Simulation summary

When R-phase bismuth ferrite is calculated with DFT-PBEsol, the unit cell volume (hexagonal axes) is 363.0 Å³ and the number of atoms in the cell is 30.
We ran SevenNet-l3i5 (machine-learned potential) on tetragonal Sr2SeTe in P4/mmm and found that its unit-cell volume is 138.9 Å³ and its number of formula units Z is 1.
When hexagonal calcium arsenide in P63/mmc is calculated with DFT-PBEsol, the volume of the unit cell (Z = 2) is 321.3 Å³ and the volume per atom is 32.13 Å³.
When ramsdellite titanium dioxide in Pnma is calculated with hybrid DFT (HSE06), the conventional cell volume (12 atoms) is 136.3 Å³.
When Ba3SrSn2S8 in C2 is calculated with MS0, the unit cell volume (28 atoms) is 845.5 Å³.
When InBTeF4 in F-43m is calculated with DFT-PBEsol, the unit-cell volume (Z = 4) is 422.9 Å³.
When orthorhombic Ru2RhAl3 in Cmmm is calculated with DFT (r2SCAN), the cell volume is 158.7 Å³ and the number of formula units Z is 2.
When rhombohedral LiBiTe2 in R3m is calculated with DFT-PBE, the volume of the unit cell (hexagonal axes) is 467.0 Å³ and the number of atoms in the cell is 12.
When cubic PtBe5 in F-43m is calculated with DFT (r2SCAN), the conventional cell volume (24 atoms) is 211.7 Å³.
We ran DFT-PBEsol on monoclinic TiV3Mn4 in C2/m and found that its cell volume V is 374.7 Å³, its number of formula units Z is 4 and its volume per atom is 11.71 Å³.
When tetragonal CaIr4Ga4 in P4/mmm is calculated with DFT (r2SCAN), the unit-cell volume is 145.1 Å³ and the number of formula units Z is 1.
When rhombohedral Mg2SnGeO6 in R3 is calculated with DFT (LDA), the volume of the unit cell (hexagonal axes) is 306.8 Å³ and the number of formula units Z is 3.
When Sn2GeSiO8 in P-1 is calculated with PBEsol+D3, the conventional cell volume is 124.7 Å³, the number of formula units Z is 1 and the volume per atom is 10.39 Å³.
We ran DFT-PBE on cubic TaAl12 in Im-3 and found that its volume of the unit cell (Z = 2) is 451.0 Å³.
We ran DFT-PBE on cubic NiCu in Pm-3m and found that its volume of the conventional unit cell (2 atoms) is 22.85 Å³.
When hexagonal Zr2NiAl3 in P63/mmc is calculated with DFT (r2SCAN), the unit cell volume (12 atoms) is 198.6 Å³.